{"formula": "CdZnS2", "sg": "Pmc21", "case": "holes", "xc": "r2SCAN + SOC", "S (600 K, doping 1e+18 cm⁻³) [uV/K]": 648, "S (600 K, doping 1e+19 cm⁻³) [uV/K]": 451, "S (600 K, doping 1e+20 cm⁻³) [uV/K]": 266, "S (600 K, doping 1e+21 cm⁻³) [uV/K]": 120}